First-principles data

Cd₄Hg₂S₅Te [P3m1]
functional: PET-MAD-S 1.6+D3(BJ) (machine-learned potential)
conventional cell volume (12 atoms): 318.9 Å³
volume per atom: 26.58 Å³

CoMnV2O7 [C2]
functional: DFT-PBEsol
conventional cell volume (22 atoms): 257.5 Å³

Be2SnSiP4 [I-4]
functional: DFT-r2SCAN
conventional cell volume: 291.8 Å³
number of formula units Z: 2

K3Pu2ZrS6 [C2/m]
functional: r²SCAN+rVV10
conventional cell volume: 608.2 Å³
number of formula units Z: 2

ordered Sn₀.₅Si₀.₅C [P4̄m2]
functional: DFT-PBEsol
conventional cell volume: 51.53 Å³
number of atoms in the cell: 4

GeIrTi [P6̄m2]
functional: DFT-HSE06
conventional cell volume: 44.39 Å³
number of atoms in the cell: 3

C₈MoNb₂Ta₅ [Pm]
functional: PET-OMAD-S (machine-learned potential)
conventional cell volume (16 atoms): 178.6 Å³

K₂Nb₂O₇Pb [I4/mmm]
functional: DFT-r2SCAN
conventional cell volume (24 atoms): 348.2 Å³

HgO₃Zn₂ [C2/m]
functional: CAM-B3LYP+SOC
conventional cell volume (Z = 2): 145.9 Å³
volume per atom: 12.16 Å³

B₂Mn₂Rh₅Si [P4/mbm]
functional: DFT-r2SCAN
conventional cell volume: 244.0 Å³
number of atoms in the cell: 20

ordered In₀.₅Ga₀.₅O [R3m]
functional: PBE+D3(BJ)
conventional cell volume (hexagonal axes): 182.1 Å³
number of atoms in the cell: 12

MoN₄Ti₂ [Cmmm]
functional: DFT-r2SCAN
conventional cell volume (14 atoms): 148.0 Å³
volume per atom: 10.57 Å³